tetragonal Co-Ir-Pt compound CoIrPt (I4mm) by DFT (r2SCAN) => calculated band gap with spin-orbit coupling 0.00 eV
Yb2Cu2In (P4/mbm) by DFT (r2SCAN) => calculated band gap with spin-orbit coupling 0.00 eV